First-principles data

BiAg₄Mg in F4̄3m / DFT (r2SCAN) / density of states at the Fermi level: 0.40 per eV per atom
MnMo₂Fe in F4̄3m / hybrid DFT (HSE06) / theoretical E_gap: 0.00 eV
SnAg₂SrSe₂S₂ in C2 / r2SCAN+rVV10 / elastic constant C11: 59.2 GPa / elastic constant C12: 39.0 GPa / elastic constant C13: 25.6 GPa / elastic constant C22: 97.0 GPa / elastic constant C23: 33.5 GPa / elastic constant C33: 51.6 GPa
Fe5RhAl6 in Cmmm / DFT (r2SCAN) / K0: 148 GPa